With r2SCAN+rVV10, we obtain for scheelite-type CaWO₄(001) grown on hexagonal CdSe(112̄0) a work of separation of 0.519 J/m², a shortest distance across of 2.39 Å and an interface dipole of -0.366 eV. Calculations on LiOH in bilayer form with r2SCAN+rVV10 yield a work of separation of 0.303 J/m², a shear stiffness of 6.0 GPa/nm and a gap between the layers' outermost nuclei of 0.581 Å. Calculations on fcc Cu(111) grown on cubic CaF₂(111) with r2SCAN+rVV10 (remark: this method failed a lab check: work of separation) yield a work of separation of 0.435 J/m². Calculations on tetragonal ZrH₂(112) grown on α-GaF₃(011̄2) with r2SCAN+rVV10 (remark: this method failed a lab check: work of separation) yield a work of separation of 1.64 J/m². With r2SCAN+rVV10, we obtain for Fm-3m ErSb(100) on C2/m Ni3Sn4(001) a work of separation of 1.25 J/m², a shortest distance across of 2.60 Å and a contact potential of -0.30 eV. Calculations on Al₃Sc(111) on a NbB(111) (CrB type) substrate with r2SCAN+rVV10 yield a work of separation of 3.24 J/m², a work of adhesion (at most twice the metal's surface energy) of 3.00 J/m², a contact angle of 0 degrees and a spacing of 1.89 Å. Calculations on rhombohedral RbErO₂(101̄1) grown on monoclinic MgMoO₄(110) with r2SCAN+rVV10 yield a work of separation of 0.794 J/m², a shortest distance across of 2.05 Å and an interface dipole of -3.17 eV. Calculations on hexagonal MgTe(112̄0) grown on tetragonal La₂O₂Te(102), coincidence cell 2 with r2SCAN+rVV10 yield a work of separation of 0.567 J/m², a shortest distance across of 1.94 Å and an interface dipole of 1.75 eV. With r2SCAN+rVV10, we obtain for NaCl-type TbN(100) grown on orthorhombic Rb₂PtS₂(001) a work of separation of 0.410 J/m², a shortest distance across of 2.83 Å and an interface dipole of 2.18 eV. With r2SCAN+rVV10, we obtain for Pt(111) on a Mg₂SiO₄(100) (olivine type) substrate (remark: this method failed a lab check: a work of adhesion's change between two substrates) a work of separation of 1.06 J/m², a work of adhesion (at most twice the metal's surface energy) of 1.06 J/m² and a contact angle of 120 degrees. With r2SCAN+rVV10, we obtain for cubic Laves phase ScNi₂(100) grown on cubic MgPd(100) a work of separation of 3.64 J/m², a shortest distance across of 2.48 Å and a contact potential of -1.23 eV. Calculations on orthorhombic Cu₂GeTe₃(010) grown on rhombohedral MnTiO₃(101̄4) with r2SCAN+rVV10 (remark: this method failed a lab check: work of separation) yield a work of separation of 0.45 J/m². With r2SCAN+rVV10, we obtain for Pnma PrScO3(001) on F-43m InP(110) a work of separation of 1.37 J/m², a shortest distance across of 2.15 Å and an interface dipole of -1.53 eV. With r2SCAN+rVV10, we obtain for Cu(111) on a Ta₂O₅(110) (B-type pentoxide type) substrate (remark: this method failed a lab check: a work of adhesion's change between two substrates) a work of separation of 1.04 J/m², a work of adhesion (at most twice the metal's surface energy) of 1.04 J/m² and a contact angle of 116 degrees. With r2SCAN+rVV10, we obtain for tetragonal Ti₅Si₄(101) grown on cubic Ir(110) a work of separation of 5.79 J/m², a shortest distance across of 2.31 Å and a contact potential of -0.58 eV. Calculations on Fm-3m Au(110) on P-4m2 InGaAs2(100) [zincblende (110)] with r2SCAN+rVV10 (remark: this method failed a lab check: work of separation) yield a work of separation of 1.51 J/m².